Computed values

Task: estimate the r2SCAN result for the (310) surface plane of CaY₄GaS₄ in I4/m (remark: on (310), with the saddle 0.14 eV below the gas).
Answer: r2SCAN activation energy for NH₃ dissociation from the gas phase 0.00 eV